DFT results

| Formula | Space group | Method | Result |
|---|---|---|---|
| VN(100)/CaSe(100) stack | - | r2SCAN+rVV10 | shortest distance across 2.98 Å; interface dipole 0.456 eV |
| Ti₂Sn₃O₁₀ | Cmm2, orthorhombic | HSE06 hybrid DFT | calculated least direct gap 3.59 eV |